Calculated properties

Sn3Br5F in C2/m by r2SCAN+rVV10 -> energy above the hull (EAH) 122 meV atom⁻¹, cohesive energy Ec 3.06 eV atom⁻¹, calculated density 4.46 g/cm3, ΔHf (incl. SOC) -0.973 eV atom⁻¹
BaAu2 in P6/mmm by r2SCAN -> resistivity at 300 K with current parallel to a 16 μΩ cm, ρc(300 K) 32 μΩ cm
CaMgCuGa in C2/m by r2SCAN (remark: metallic, and in good metals electrons carry most of the heat) -> bulk modulus divided by modulus of rigidity 1.79, speed of sound (longitudinal) 4.66 km/s, shear sound velocity 2.63 km/s, average speed of sound 2.93 km/s, characteristic Debye temperature Θ 317 K, minimum lattice thermal conductivity κ_min 0.73 W/m·K
Sc2In4O9 in P-3c1, substitutional Mg on the Sc site by r2SCAN with HSE06 band edges (remark: further charges may be stable) -> acceptor ionization energy (0/-) 0.89 eV, E_CBM - E(0/-) 3.12 eV
Ti (0001) (P6_3/mmc) on an InSe (0001) (P6_3/mmc) substrate by r2SCAN+rVV10 with HSE06 band edges (remark: this method failed a lab check: a barrier's change between two metals on one substrate) -> n-SBH 0.616 eV, p-SBH 0.505 eV
InTeS in Pc by r2SCAN+rVV10 -> formation energy from the elements -0.49 eV atom⁻¹
ThPd2Si2 in I4/mmm by PBEsol with spin–orbit coupling -> resistivity at 300 K with current parallel to a 25 μΩ cm, ρc(300 K) 12 μΩ cm
CaLa2ZrO6 in R-3 by PBEsol -> lowest zone-centre optic mode frequency (negative when imaginary) 88.89 1/cm